Simulation summary

r2SCAN+rVV10 shifted to the HSE06 gap gives Rb$_3$Y$_3$PuS$_8$ [#166] a calculated optical absorption onset relative to E$_g$ of 0.20 eV, a direct optical absorption onset E$_{onset}$ at 10 μm⁻¹ of 4.06 eV, an α at 589 nm (direct transitions only) of 0.00 per μm and a photovoltaic efficiency limit of a 0.5 μm film from direct optical transitions of 16.1 %.
r2SCAN shifted to the HSE06 gap gives TlSH [#63] a calculated optical absorption onset relative to E$_g$ of 0.54 eV, a direct optical absorption onset E$_{onset}$ at 10 μm⁻¹ of 2.99 eV, an α at 589 nm (direct transitions only) of 1.3 per μm and a photovoltaic efficiency limit of a 0.5 μm film from direct optical transitions of 16.9 %.
r2SCAN+U+rVV10 shifted to the HSE06 gap predicts that CoVBr6 [C2/m] has a calculated optical absorption onset relative to E$_g$ of 0.18 eV, a direct optical absorption onset E$_{onset}$ at 10 μm⁻¹ of 1.77 eV and a photovoltaic efficiency limit of a 0.5 μm film from direct optical transitions of 26.2 %.
r2SCAN+rVV10 shifted to the HSE06 gap predicts that C$_{12}$H$_{18}$MoS$_6$ [#2] has a calculated optical absorption onset relative to E$_g$ of 0.04 eV, a direct optical absorption onset E$_{onset}$ at 10 μm⁻¹ of 2.02 eV and a photovoltaic efficiency limit of a 0.5 μm film from direct optical transitions of 27.5 %.
r2SCAN shifted to the HSE06 gap gives K$_2$InPu$_3$O$_{12}$ [#5] a calculated optical absorption onset relative to E$_g$ of 0.00 eV, a direct optical absorption onset E$_{onset}$ at 10 μm⁻¹ of 2.25 eV, an α at 589 nm (direct transitions only) of 0.00 per μm and a photovoltaic efficiency limit of a 0.5 μm film from direct optical transitions of 18.9 %.
r2SCAN+rVV10 shifted to the HSE06 gap predicts that NbPS$_6$ [#142] has a calculated optical absorption onset relative to E$_g$ of 0.41 eV, a direct optical absorption onset E$_{onset}$ at 10 μm⁻¹ of 2.58 eV, an α at 589 nm (direct transitions only) of 2.5 per μm and a photovoltaic efficiency limit of a 0.5 μm film from direct optical transitions of 22.3 %.
r2SCAN+rVV10 shifted to the HSE06 gap gives CsZnNpSe$_3$ [#63] a calculated optical absorption onset relative to E$_g$ of 0.11 eV, a direct optical absorption onset E$_{onset}$ at 10 μm⁻¹ of 2.32 eV, an α at 589 nm (direct transitions only) of 5.1 per μm and a photovoltaic efficiency limit of a 0.5 μm film from direct optical transitions of 24.4 %.
r2SCAN+U shifted to the HSE06 gap predicts that Fe$_5$O$_8$ [#12] has a calculated optical absorption onset relative to E$_g$ of 0.25 eV, a direct optical absorption onset E$_{onset}$ at 10 μm⁻¹ of 3.39 eV, an α at 589 nm (direct transitions only) of 2.0 per μm and a photovoltaic efficiency limit of a 0.5 μm film from direct optical transitions of 22.1 %.
r2SCAN+U+rVV10 shifted to the HSE06 gap predicts that Na$_2$Fe$_2$Cl$_7$ [#4] has a calculated optical absorption onset relative to E$_g$ of 1.17 eV, a direct optical absorption onset E$_{onset}$ at 10 μm⁻¹ of 3.49 eV, an α at 589 nm (direct transitions only) of 0.00 per μm and a photovoltaic efficiency limit of a 0.5 μm film from direct optical transitions of 2.6 %.
r2SCAN+U shifted to the HSE06 gap gives Bi$_2$FeTiO$_6$ [#15] a calculated optical absorption onset relative to E$_g$ of 0.41 eV, a direct optical absorption onset E$_{onset}$ at 10 μm⁻¹ of 3.71 eV, an α at 589 nm (direct transitions only) of 0.030 per μm and a photovoltaic efficiency limit of a 0.5 μm film from direct optical transitions of 11.8 %.
r2SCAN+rVV10 shifted to the HSE06 gap gives FrFe2S3 [Cmcm] a calculated optical absorption onset relative to E$_g$ of 0.02 eV, a direct optical absorption onset E$_{onset}$ at 10 μm⁻¹ of 2.62 eV, an α at 589 nm (direct transitions only) of 0.00 per μm and a photovoltaic efficiency limit of a 0.5 μm film from direct optical transitions of 12.3 %.
r2SCAN+rVV10 shifted to the HSE06 gap predicts that Ba$_4$SbAsBr$_2$ [#10] has a calculated optical absorption onset relative to E$_g$ of 0.15 eV, a direct optical absorption onset E$_{onset}$ at 10 μm⁻¹ of 2.15 eV, an α at 589 nm (direct transitions only) of 9.6 per μm and a photovoltaic efficiency limit of a 0.5 μm film from direct optical transitions of 29.0 %.
r2SCAN shifted to the HSE06 gap gives Ba$_2$AgWO$_6$ [#12] a calculated optical absorption onset relative to E$_g$ of 0.05 eV, a direct optical absorption onset E$_{onset}$ at 10 μm⁻¹ of 1.93 eV and a photovoltaic efficiency limit of a 0.5 μm film from direct optical transitions of 23.9 %.
r2SCAN+rVV10 shifted to the HSE06 gap predicts that C22H16N2 [P-1] has a calculated optical absorption onset relative to E$_g$ of 0.35 eV, a direct optical absorption onset E$_{onset}$ at 10 μm⁻¹ of 3.61 eV, an α at 589 nm (direct transitions only) of 0.00 per μm and a photovoltaic efficiency limit of a 0.5 μm film from direct optical transitions of 1.6 %.
r2SCAN shifted to the HSE06 gap predicts that ScWN3 [R3c] has a calculated optical absorption onset relative to E$_g$ of 0.06 eV, a direct optical absorption onset E$_{onset}$ at 10 μm⁻¹ of 2.68 eV, an α at 589 nm (direct transitions only) of 0.00 per μm and a photovoltaic efficiency limit of a 0.5 μm film from direct optical transitions of 11.8 %.
r2SCAN shifted to the HSE06 gap gives NaPuS2 [R-3m] a calculated optical absorption onset relative to E$_g$ of 0.71 eV, a direct optical absorption onset E$_{onset}$ at 10 μm⁻¹ of 2.58 eV, an α at 589 nm (direct transitions only) of 0.00 per μm and a photovoltaic efficiency limit of a 0.5 μm film from direct optical transitions of 10.1 %.
r2SCAN+rVV10 shifted to the HSE06 gap gives Na$_3$La$_2$PuS$_6$ [#12] a calculated optical absorption onset relative to E$_g$ of 0.38 eV, a direct optical absorption onset E$_{onset}$ at 10 μm⁻¹ of 4.21 eV, an α at 589 nm (direct transitions only) of 0.00 per μm and a photovoltaic efficiency limit of a 0.5 μm film from direct optical transitions of 4.3 %.
r2SCAN shifted to the HSE06 gap gives CaAgScSe$_3$ [#63] a calculated optical absorption onset relative to E$_g$ of 0.22 eV, a direct optical absorption onset E$_{onset}$ at 10 μm⁻¹ of 2.75 eV, an α at 589 nm (direct transitions only) of 2.5 per μm and a photovoltaic efficiency limit of a 0.5 μm film from direct optical transitions of 19.8 %.
r2SCAN shifted to the HSE06 gap gives AcAg2BSe4 [I222] a calculated optical absorption onset relative to E$_g$ of 1.37 eV, a direct optical absorption onset E$_{onset}$ at 10 μm⁻¹ of 2.65 eV, an α at 589 nm (direct transitions only) of 0.64 per μm and a photovoltaic efficiency limit of a 0.5 μm film from direct optical transitions of 9.2 %.
r2SCAN+rVV10 shifted to the HSE06 gap gives Rb2PtI2Br4 [I4/mmm] a calculated optical absorption onset relative to E$_g$ of 0.74 eV, a direct optical absorption onset E$_{onset}$ at 10 μm⁻¹ of 2.47 eV, an α at 589 nm (direct transitions only) of 0.54 per μm and a photovoltaic efficiency limit of a 0.5 μm film from direct optical transitions of 12.0 %.
r2SCAN+rVV10 shifted to the HSE06 gap predicts that RhClF$_8$ [#2] has a calculated optical absorption onset relative to E$_g$ of 0.03 eV, a direct optical absorption onset E$_{onset}$ at 10 μm⁻¹ of 3.56 eV, an α at 589 nm (direct transitions only) of 1.0 per μm and a photovoltaic efficiency limit of a 0.5 μm film from direct optical transitions of 9.0 %.
r2SCAN shifted to the HSE06 gap gives Dy$_6$IrO$_{12}$ [#148] (remark: 4f levels left out) a calculated optical absorption onset relative to E$_g$ of 0.12 eV, a direct optical absorption onset E$_{onset}$ at 10 μm⁻¹ of 2.31 eV, an α at 589 nm (direct transitions only) of 0.00 per μm and a photovoltaic efficiency limit of a 0.5 μm film from direct optical transitions of 17.7 %.
r2SCAN shifted to the HSE06 gap predicts that CuInZrSe$_3$ [#11] has a calculated optical absorption onset relative to E$_g$ of 0.43 eV, a direct optical absorption onset E$_{onset}$ at 10 μm⁻¹ of 2.29 eV, an α at 589 nm (direct transitions only) of 6.5 per μm and a photovoltaic efficiency limit of a 0.5 μm film from direct optical transitions of 18.4 %.
r2SCAN+rVV10 shifted to the HSE06 gap gives TlCuTcBr$_6$ [#149] a calculated optical absorption onset relative to E$_g$ of 0.05 eV, a direct optical absorption onset E$_{onset}$ at 10 μm⁻¹ of 1.28 eV, an α at 589 nm (direct transitions only) of 3.4 per μm and a photovoltaic efficiency limit of a 0.5 μm film from direct optical transitions of 27.5 %.
r2SCAN shifted to the HSE06 gap + spin-orbit coupling gives TlInF$_2$ [#99] a calculated optical absorption onset relative to E$_g$ of 0.82 eV, a direct optical absorption onset E$_{onset}$ at 10 μm⁻¹ of 2.34 eV, an α at 589 nm (direct transitions only) of 7.8 per μm and a photovoltaic efficiency limit of a 0.5 μm film from direct optical transitions of 6.3 %.
r2SCAN shifted to the HSE06 gap + spin-orbit coupling predicts that FrPbI$_2$Br [#123] has a calculated optical absorption onset relative to E$_g$ of 0.20 eV, a direct optical absorption onset E$_{onset}$ at 10 μm⁻¹ of 2.00 eV, an α at 589 nm (direct transitions only) of 14 per μm and a photovoltaic efficiency limit of a 0.5 μm film from direct optical transitions of 15.9 %.
r2SCAN shifted to the HSE06 gap predicts that Bi$_2$PdAuO$_6$ [#14] has a calculated optical absorption onset relative to E$_g$ of 0.07 eV, a direct optical absorption onset E$_{onset}$ at 10 μm⁻¹ of 1.65 eV, an α at 589 nm (direct transitions only) of 20 per μm and a photovoltaic efficiency limit of a 0.5 μm film from direct optical transitions of 31.1 %.
r2SCAN+rVV10 shifted to the HSE06 gap gives AuSe2Br6 [P-1] a calculated optical absorption onset relative to E$_g$ of 0.20 eV, a direct optical absorption onset E$_{onset}$ at 10 μm⁻¹ of 1.02 eV and a photovoltaic efficiency limit of a 0.5 μm film from direct optical transitions of 22.5 %.
r2SCAN+rVV10 shifted to the HSE06 gap gives Ag₂CeBa₂Se₅ [#12] a calculated optical absorption onset relative to E$_g$ of 0.42 eV, a direct optical absorption onset E$_{onset}$ at 10 μm⁻¹ of 2.13 eV, an α at 589 nm (direct transitions only) of 7.3 per μm and a photovoltaic efficiency limit of a 0.5 μm film from direct optical transitions of 21.3 %.
r2SCAN+rVV10 shifted to the HSE06 gap predicts that SnS [I4/m] has a calculated optical absorption onset relative to E$_g$ of 0.61 eV, a direct optical absorption onset E$_{onset}$ at 10 μm⁻¹ of 2.37 eV, an α at 589 nm (direct transitions only) of 6.8 per μm and a photovoltaic efficiency limit of a 0.5 μm film from direct optical transitions of 14.9 %.
r2SCAN+rVV10 shifted to the HSE06 gap gives Cs$_7$SbH$_2$Br$_2$ [#44] a calculated optical absorption onset relative to E$_g$ of 0.30 eV, a direct optical absorption onset E$_{onset}$ at 10 μm⁻¹ of 2.05 eV, an α at 589 nm (direct transitions only) of 22 per μm and a photovoltaic efficiency limit of a 0.5 μm film from direct optical transitions of 22.7 %.
r2SCAN shifted to the HSE06 gap predicts that Ba$_5$Zr$_2$N$_6$ [#15] has a calculated optical absorption onset relative to E$_g$ of 0.51 eV, a direct optical absorption onset E$_{onset}$ at 10 μm⁻¹ of 3.12 eV, an α at 589 nm (direct transitions only) of 0.00 per μm and a photovoltaic efficiency limit of a 0.5 μm film from direct optical transitions of 10.3 %.